Reported measurements

AuIn2 (CaF2 type, Fm-3m, Z = 4) | experimental | cell volume V 276.8 Å³